First-principles data

[PBE] LiCa₂CuPb₅ (P4/mmm): volume of the unit cell (Z = 1) = 259.5 Å³
[optB88-vdW] 3R-MoSSe (R3m): unit cell volume (hexagonal axes, Z = 3) = 178.9 Å³, volume per atom = 19.88 Å³
[PBEsol] ilmenite cadmium metastannate (R-3): volume of the conventional unit cell (hexagonal axes) = 387.7 Å³, number of formula units Z = 6
[HSE06] Cu2CaSiSe4 (I-42m): volume of the conventional unit cell = 375.9 Å³, number of formula units Z = 2
[MACE-MPA-0 (machine-learned potential)] Ta7Ag6 (R-3m): unit cell volume (hexagonal axes) = 689.2 Å³, number of formula units Z = 3
[MACE-MPA-0 (machine-learned potential)] BiTaO4 (I41/amd): unit cell volume (Z = 4) = 386.2 Å³
[PBE] KCuZnSe₂ (I-4m2): cell volume = 231.5 Å³, number of formula units Z = 2
[PBEsol] VSn (Cmmm): volume of the unit cell (Z = 6) = 231.1 Å³
[PET-OMAD-S (machine-learned potential)] Mo₄O₅ (I4/m) (remark: doubtful: the cell's symmetry or starting geometry may have kept it from a lower structure): volume of the conventional unit cell (18 atoms) = 193.1 Å³, volume per atom = 10.73 Å³
[r2SCAN+rVV10] RbBi2 (Fd-3m): unit cell volume (24 atoms) = 871.9 Å³
[r2SCAN] Ca₃Mn₂O₅ (Immm): unit cell volume (Z = 2) = 247.7 Å³
[rVV10] thiourea (CH4N2S) (Pnma): conventional cell volume = 337.5 Å³, number of formula units Z = 4, volume per atom = 10.55 Å³
[r2SCAN] CaPbGe (F-43m): volume of the unit cell = 364.2 Å³, number of atoms in the cell = 12
[MACE-MPA-0 (machine-learned potential)] B2 ScZn: unit cell volume = 37.36 Å³, number of atoms in the cell = 2
[r2SCAN] ZrVAs (I4/mmm): unit-cell volume (Z = 4) = 199.7 Å³
[HSE06] AuCuIn₂Te₄ (I-42m): conventional cell volume = 508.6 Å³, number of atoms in the cell = 16, volume per atom = 31.79 Å³
[HSE06+D3] Ga₃AlSb₄ (P-43m): unit-cell volume (8 atoms) = 222.0 Å³, volume per atom = 27.75 Å³
[PET-OMAD-S (machine-learned potential)] PtRuCuAl₃ (Pmm2): cell volume (6 atoms) = 95.70 Å³, volume per atom = 15.95 Å³
[PBE] lithium metaborate (Pmc2₁): cell volume V = 59.04 Å³, number of formula units Z = 2
[r2SCAN] Zn2HgS3 (P1): volume of the conventional unit cell = 235.7 Å³, number of atoms in the cell = 12
[HSE06] MgSn₃PbSe₅ (Cm): cell volume V = 532.3 Å³, number of atoms in the cell = 20
[HSE06+D3] 3R-molybdenum disulfide (R3m): cell volume (hexagonal axes, 9 atoms) = 158.7 Å³, volume per atom = 17.64 Å³
[vdW-DF3-opt2] CuGaGe (F-43m): cell volume (Z = 4) = 198.5 Å³
[r2SCAN] AuInHfF6 (P21/c): volume of the unit cell (Z = 8) = 1074 Å³, volume per atom = 14.91 Å³